Simulation summary

| Crystal | Space group | Theory | Result |
|---|---|---|---|
| SrScPuO6 | P-31c | DFT-r2SCAN | hole mass (in the ab plane) 5.9 m_e; hole mass (along c) 2.4 m_e |
| BaTa2V2O11 | R-3m, no. 166 | DFT-r2SCAN | hole mass (in the ab plane) 1.6 m_e |